Formula & Symmetry & Theory & Remark & Bulk over shear modulus & Longitudinal sound speed [km/s] & Transverse sound speed [km/s] & Mean sound speed [km/s] & Debye temperature [K] & Minimum lattice thermal conductivity [W/(m K)] \\
\hline
La2Rh5Si2 & P4/mmm, no. 123 & r2SCAN meta-GGA & metallic, and in good metals electrons carry most of the heat & 2.05 & 4.92 & 2.68 & 2.99 & 342 & 0.84 \\
CaLa4S5 & I4/m, no. 87 & r²SCAN+rVV10 & metallic, and in good metals electrons carry most of the heat & 1.88 & 5.27 & 2.94 & 3.27 & 334 & 0.73 \\
LaRhP & P2_13, no. 198 & r2SCAN meta-GGA & metallic, and in good metals electrons carry most of the heat & 4.48 & 4.59 & 1.90 & 2.15 & 233 & 0.62 \\
C11H18O3S2 & C2 & r²SCAN+rVV10 & - & 2.12 & 3.55 & 1.91 & 2.13 & 307 & 0.96 \\
BaPd8As4 & I4/m & r2SCAN meta-GGA & metallic, and in good metals electrons carry most of the heat & 4.29 & 4.10 & 1.73 & 1.96 & 219 & 0.60 \\
MgPd6Sb2 & C2/m, no. 12 & r2SCAN meta-GGA & metallic, and in good metals electrons carry most of the heat & 3.89 & 4.22 & 1.84 & 2.08 & 244 & 0.68 \\
La8Ti & I4/mmm, no. 139 & r2SCAN meta-GGA & metallic, and in good metals electrons carry most of the heat & 1.76 & 2.71 & 1.54 & 1.71 & 156 & 0.30 \\
Ba2BiGa11O20 & Cm, no. 8 & r2SCAN meta-GGA & - & 1.94 & 5.34 & 2.95 & 3.29 & 415 & 1.1 \\
Mg5NiPd4 & P4/mmm & r2SCAN meta-GGA & metallic, and in good metals electrons carry most of the heat & 2.49 & 4.91 & 2.51 & 2.81 & 338 & 0.90 \\
LaAu5Ga2Sn & P4/mmm, no. 123 & r2SCAN meta-GGA & metallic, and in good metals electrons carry most of the heat & 4.82 & 3.16 & 1.27 & 1.44 & 158 & 0.43 \\
TiCoRuGa & F-43m & r2SCAN meta-GGA & - & 1.86 & 6.55 & 3.66 & 4.08 & 517 & 1.4 \\
LaAgGa3 & I-4m2, no. 119 & r2SCAN meta-GGA & metallic, and in good metals electrons carry most of the heat & 1.80 & 4.38 & 2.47 & 2.75 & 300 & 0.69 \\
Mg4RhCu & I422 & r2SCAN meta-GGA & metallic, and in good metals electrons carry most of the heat & 1.89 & 5.35 & 2.98 & 3.32 & 377 & 0.92 \\
PtTi3S8 & R-3m, no. 166 & r²SCAN+rVV10 & - & 1.79 & 3.98 & 2.25 & 2.50 & 275 & 0.64 \\
Mg8Ir2Ag & C2/m, no. 12 & r2SCAN meta-GGA & metallic, and in good metals electrons carry most of the heat & 2.38 & 4.16 & 2.16 & 2.42 & 273 & 0.68 \\
CaMg8Rh4 & I4/mmm & r2SCAN meta-GGA & metallic, and in good metals electrons carry most of the heat & 2.35 & 5.23 & 2.72 & 3.05 & 343 & 0.85 \\
Zn4Ga4Al3 & P-1, no. 2 & r2SCAN meta-GGA & metallic, and in good metals electrons carry most of the heat & 3.87 & 4.14 & 1.81 & 2.05 & 239 & 0.67 \\
Li2CrO4 & R-3 & r2SCAN meta-GGA & - & 2.85 & 5.45 & 2.66 & 2.99 & 385 & 1.1 \\
HfNi3 & R-3m & r2SCAN meta-GGA & metallic, and in good metals electrons carry most of the heat & 2.18 & 5.26 & 2.80 & 3.13 & 401 & 1.1 \\
InAl2Ge2 & P-3m1 & r2SCAN meta-GGA & metallic, and in good metals electrons carry most of the heat & 2.48 & 4.16 & 2.13 & 2.38 & 256 & 0.61 \\
α-Na2MgPb & - & r2SCAN meta-GGA & metallic, and in good metals electrons carry most of the heat & 1.24 & 3.44 & 2.15 & 2.37 & 231 & 0.46 \\
La2Pt3AgGa4 & P-4m2, no. 115 & r2SCAN meta-GGA & metallic, and in good metals electrons carry most of the heat & 4.89 & 3.79 & 1.52 & 1.72 & 189 & 0.52 \\
Ti4MoPd3 & P4/mmm, no. 123 & r2SCAN meta-GGA & metallic, and in good metals electrons carry most of the heat & 4.79 & 5.09 & 2.06 & 2.33 & 276 & 0.81 \\
Hf4MnRu3 & Pmmm, no. 47 & r2SCAN meta-GGA & metallic, and in good metals electrons carry most of the heat & 1.94 & 4.99 & 2.76 & 3.08 & 359 & 0.90 \\
C14H22O8P2S2 & P-1 & r²SCAN+rVV10 & - & 2.38 & 3.63 & 1.88 & 2.11 & 296 & 0.92 \\
SrAg2GeTe4 & I222, no. 23 & r²SCAN+rVV10 & metallic, and in good metals electrons carry most of the heat & 2.69 & 2.90 & 1.44 & 1.62 & 154 & 0.33 \\
Ta2NbMn9 & P1, no. 1 & r2SCAN meta-GGA & metallic, and in good metals electrons carry most of the heat & 1.04 & 4.96 & 3.22 & 3.53 & 435 & 1.1 \\
V12AlSn3 & Pmmm, no. 47 & r2SCAN meta-GGA & metallic, and in good metals electrons carry most of the heat & 1.67 & 5.59 & 3.23 & 3.58 & 429 & 1.1 \\
Ca2Ru2Ge2C & C2/m & r2SCAN meta-GGA & metallic, and in good metals electrons carry most of the heat & 1.66 & 5.26 & 3.04 & 3.38 & 383 & 0.92 \\
TbMg2 & P6_3/mmc, no. 194 & r2SCAN meta-GGA & metallic, and in good metals electrons carry most of the heat & 1.86 & 4.15 & 2.32 & 2.58 & 260 & 0.56 \\
Hf3AuC & Cmcm & r2SCAN meta-GGA & metallic, and in good metals electrons carry most of the heat & 1.88 & 4.50 & 2.51 & 2.79 & 321 & 0.79 \\
CuAsF6 & P-31c, no. 163 & r2SCAN meta-GGA & - & 2.00 & 3.07 & 1.68 & 1.87 & 239 & 0.66 \\